Calculated properties

DFT-r2SCAN run on Cs4BiNbBr12 (R-3m) finished: unit-cell volume (hexagonal axes, 54 atoms) = 2048 Å³
DFT-r2SCAN run on EuZrNbB6 (P6mm) finished: unit-cell volume (Z = 1) = 95.76 Å³
DFT-r2SCAN run on Mg2VB5 (R-3m) finished: volume of the conventional unit cell (hexagonal axes, Z = 6) = 460.3 Å³, volume per atom = 9.590 Å³
PET-OMat-S (machine-learned potential) run on Li3Y6Al2In (Immm) finished: unit cell volume = 596.5 Å³, number of formula units Z = 2
DFT-PBEsol run on HfVO4 (Cmmm) finished: unit cell volume = 132.5 Å³, number of atoms in the cell = 12, volume per atom = 11.04 Å³
DFT-r2SCAN run on Mn6Fe7 (R-3m) finished: conventional cell volume (hexagonal axes) = 500.8 Å³, number of formula units Z = 3
AM05 run on AlB2-type TiB2 finished: unit-cell volume = 25.06 Å³, number of atoms in the cell = 3
DFT-r2SCAN run on Pb2TiSnO6 (P4/mmm) finished: volume of the unit cell = 129.1 Å³, number of formula units Z = 1
PET-OMat-S (machine-learned potential) run on TaAsP (C2/m) finished: cell volume V = 208.8 Å³, number of formula units Z = 4
DFT-PBE run on Zr3Si3N8 (C2) finished: unit cell volume = 338.7 Å³, number of atoms in the cell = 28, volume per atom = 12.10 Å³
GFN1-xTB (tight binding) run on wurtzite GaP (P63mc) finished: unit cell volume (Z = 2) = 90.16 Å³
DFT-r2SCAN run on Sr2HfO4 (Cmce) finished: volume of the conventional unit cell (Z = 4) = 425.6 Å³
DFT-HSE06 run on A15 Ta3Pt finished: unit cell volume = 137.0 Å³, number of atoms in the cell = 8, volume per atom = 17.13 Å³
DFT-r2SCAN run on Li2PdSb (F-43m) finished: volume of the unit cell = 255.5 Å³, number of atoms in the cell = 16
r²SCAN+rVV10 run on Li3VNi3O8 (R-3m) finished: unit cell volume (hexagonal axes, 45 atoms) = 404.8 Å³
PET-OMat-S (machine-learned potential) run on Pt4Pd5Zn4 (I4/m) finished: cell volume V = 387.9 Å³, number of atoms in the cell = 26, volume per atom = 14.92 Å³
r²SCAN+U+rVV10 run on CsNiSbCl6 (P312) finished: unit cell volume = 289.8 Å³, number of formula units Z = 1
MACE-MPA-0 (machine-learned potential) run on TmP (Fm-3m) (remark: not the ground state) finished: volume of the unit cell (Z = 4) = 173.9 Å³
DFT-r2SCAN run on V4Pt (R-3m) finished: volume of the conventional unit cell (hexagonal axes) = 202.7 Å³, number of atoms in the cell = 15, volume per atom = 13.51 Å³
r²SCAN+rVV10 run on AgLaOTe (P4/nmm) finished: cell volume = 175.8 Å³, number of atoms in the cell = 8
r²SCAN+rVV10 run on MgCd4Se5 (I-4) finished: conventional cell volume = 557.6 Å³, number of atoms in the cell = 20, volume per atom = 27.88 Å³
DFT-PBEsol run on CSi9 (I-4) finished: unit-cell volume (Z = 2) = 351.5 Å³, volume per atom = 17.58 Å³
DFT-PBE run on Na4Br3F (Pm-3m) finished: conventional cell volume = 198.4 Å³, number of formula units Z = 1
SevenNet-l3i5 (machine-learned potential) run on Fe3Sb (Pm-3m) finished: conventional cell volume = 54.54 Å³, number of formula units Z = 1, volume per atom = 13.63 Å³
DFT-HSE06 run on MgCu2TiS4 (I-4) finished: unit cell volume (16 atoms) = 316.7 Å³
SG4 run on La3Ga4 (Immm) finished: cell volume (14 atoms) = 352.1 Å³, volume per atom = 25.15 Å³
DFT-PBEsol run on Ta5Nb2Ni6 (R-3m) finished: cell volume (hexagonal axes, Z = 3) = 547.7 Å³
mBEEF run on Sr4BaS5 (I4/mmm) finished: unit cell volume = 585.0 Å³, number of formula units Z = 2
DFT-PBE run on VWO5 (I4mm) finished: volume of the conventional unit cell = 236.6 Å³, number of formula units Z = 2, volume per atom = 16.90 Å³
DFT-r2SCAN run on LiNi7Mo8O32 (P2) finished: unit cell volume (48 atoms) = 501.1 Å³
DFT-PBE run on LiLaSn2O6 (I-42m) finished: unit-cell volume = 267.2 Å³, number of atoms in the cell = 20
r²SCAN+rVV10 run on C11H12Br2N2Pd (P-1) finished: volume of the unit cell = 621.0 Å³, number of formula units Z = 2, volume per atom = 11.09 Å³